First-principles data

At the DFT (r2SCAN) level, MoSi2-type Zr₂Pd in No. 139 shows a phonon-limited resistivity at 300 K along the most conductive direction (r2SCAN) of 19.71 μΩ·cm, a r2SCAN electrical resistivity anisotropy ratio (max/min) of 1.18, a phonon-limited resistivity at 77 K from the Ziman formula (r2SCAN) of 3.92 μΩ·cm, a temperature coefficient of resistivity (TCR) due to electron-phonon scattering at 300 K, calculated with r2SCAN of 0.351 % per K, a Drude relaxation time at 300 K (r2SCAN) of 11.2 fs and a Drude plasma frequency calculated with r2SCAN of 4.58 eV.